DFT results

r2SCAN gives cubic BaTiO₃ [#221] an average Bader charge of Ba of 1.57 e, an average Bader charge of Ti of 2.32 e and an average Bader charge of O of -1.30 e.
r2SCAN+rVV10 predicts that a (001) slab of Cs₈AgCu₁₆V₇Se₃₂ [#1] has a surface energy σ of 0.43 J/m2.
r2SCAN predicts that Hf2Zr3C5 [C2/m] has a DOS within ~0.4 eV of EF of 0.132 states/eV per atom.
r2SCAN+U predicts that Cu₆MgOF₁₁ [#1] has an electric field gradient Vzz at Mg of 2.00 ×10²¹ V/m², a Mg quadrupolar asymmetry parameter ηQ of 0.82, a Mg quadrupolar coupling constant CQ (absolute value) of 9.63 MHz, a highest-frequency Mg NQR line of 2.62 MHz, an electric field gradient Vzz at O of 2.62 ×10²¹ V/m² and an O quadrupolar asymmetry parameter ηQ of 0.43.
r2SCAN predicts that La6AuAl2 [P-62m] has a calculated band gap with SOC of 0.00 eV.
r2SCAN+rVV10 predicts that amorphous Sn71Ga16Zn13 oxide (remark: a learned potential made the glass) has a Born effective charge averaged over Ga atoms of 3.02 e, a Born effective charge averaged over O atoms of -2.05 e, a Born effective charge averaged over Sn atoms of 4.06 e and a Born effective charge averaged over Zn atoms of 2.25 e.
r2SCAN+SOC predicts that holes in the valence band of Mg₂GaPN₄ [#31] has a Seebeck coefficient at 900 K and a carrier concentration of 1e+18 cm⁻³ of 768 μV K⁻¹, a Seebeck coefficient at 900 K and a carrier concentration of 1e+19 cm⁻³ of 569 μV K⁻¹, a Seebeck coefficient at 900 K and a carrier concentration of 1e+20 cm⁻³ of 371 μV K⁻¹ and a Seebeck coefficient at 900 K and a carrier concentration of 1e+21 cm⁻³ of 175 μV K⁻¹.
r2SCAN+rVV10 predicts that bct In(101) deposited on rhombohedral MoB₂(10-14) has a separation work of 1.85 J/m2, a d_min (film–substrate) of 2.38 Å and a Φ(In) − Φ(MoB₂) of -0.753 eV.
PBEsol predicts that a neutral F interstitial defect in ordered AgTe₀.₅S₀.₅ [#7] (32 atoms/cell) has a calculated gap between the highest occupied and lowest unoccupied levels of 0.000 eV.
r2SCAN predicts that a (010) slab of D0a TaNi₃ (outermost layer half a plane of Ni, subsurface TaNi) has a shift of the outer Ni atoms toward the vacuum, relative to the slab midplane of -0.21 Å.
r2SCAN+rVV10 gives Ba₁₀Bi₄O₃ [#139] a Ba RMS displacement per axis at 0 K of 0.044 Å, a Bi RMS displacement per axis at 0 K of 0.038 Å and an O RMS displacement per axis at 0 K of 0.071 Å.
r2SCAN+U predicts that Cu₇Mn₁₁O₂₄ [#12] has a valence band edge splitting ΔEv between spin channels of 0.62 eV and a spin splitting between the conduction band edges of 1.14 eV.
r2SCAN predicts that BaSrCaWO₆ [#216] has an energy above the hull (EAH) of 38 meV per atom, an atomisation energy per atom of 6.12 eV per atom, a density of 6.25 g/cc and a formation energy E_f calculated with spin–orbit coupling (SOC) of -3.022 eV per atom.
r2SCAN+rVV10 gives RbHg₂InS₄ [#23] an electron effective mass for density of states calculations of 0.33 mₑ, an effective density of states for electrons at T = 300 K of 4.7e+18 cm⁻³, an energy difference between the first and second conduction bands of 2.16 eV, a hole effective mass mh* of 2.1 mₑ, a hole DOS mass mdh of 4.0 mₑ and an effective DOS Nv (T = 300 K) of 2e+20 cm⁻³.
r2SCAN gives La₂BiCuS₅ [#62] a highest phonon frequency ω_max of 323 cm-1, a phonon band centre of 163 cm-1, a Debye characteristic temperature from the first moment of the phonon spectrum of 313 K, a largest gap in the phonon spectrum of 0 cm-1, a phonon zero-point energy EZP of 30.3 meV per atom and a heat capacity per unit mass at constant volume and 298 K of 0.297 kJ/(kg K).
r2SCAN+U and HSE06 predicts that CaFeO₂Cl [#12] has a highest infrared-active longitudinal optical mode frequency of 671 cm-1.
r2SCAN with HSE06 band edges gives the InP(110)–NbSi₂ interface (remark: this method failed a lab check: a barrier's change between two contacts on one III–V crystal; this method failed a lab check: a barrier's change between two nitrides or other such compounds on Si or Ge) a barrier height ΦBn of 0.41 eV and a barrier height ΦBp of 0.92 eV.
r2SCAN+U+rVV10 predicts that WSe₆ICl₆ [#2] has an enthalpy of formation of -0.48 eV per atom.
vdW-DF3-opt1 gives AuAg [P-6m2] a volume of 17.1 Å3/atom.
HISS gives K4Au4Se2TeS [Imm2] a calculated band gap of 3.04 eV.
r2SCAN+rVV10 with HSE06 band edges gives rhombohedral ZnGeO₃(0001)/cubic CuI(111)A a ΔEv (ZnGeO₃ relative to CuI) of -2.62 eV and a ΔEc (ZnGeO₃ relative to CuI) of -0.72 eV.
r2SCAN+SOC predicts that holes in the valence band of ferroelectric orthorhombic ZrO₂ has a maximum S²σ/τ at 300 K of 12 ×10¹⁰ W/(m K² s), a maximum S²σ/τ at 600 K of 32 ×10¹⁰ W/(m K² s) and a maximum S²σ/τ at 900 K of 44 ×10¹⁰ W/(m K² s).
r2SCAN with hybrid band edges gives amorphous PTaO₅ deposited on 4H-SiC (remark: a learned potential made the glass; this method failed a lab check: barrier for electrons) a conduction-band offset ΔEc (PTaO₅ relative to 4H-SiC) of 1.472 eV.
r2SCAN gives a (11-20) slab of Co₃Ag [#187] (slab thickness = 5.2 Å) a surface energy σ of 1.65 J/m2.